DFT results

| Crystal | Symmetry | Case | Method | Os isomer shift relative to a ¹⁸⁹Ir source [mm/s] |
|---|---|---|---|---|
| Os2RbCs3O8 | P-3m1, No. 164 | 189Os Mössbauer spectrum | DFT (r2SCAN) | -1.53 |